DFT results

Calculations on trigonal MgMn(OH)₂Cl₂ (space group #156) with r2SCAN+U+rVV10 yield a me* (∥ ab) of 0.44 mₑ and an electron effective mass along the c axis of 0.37 mₑ.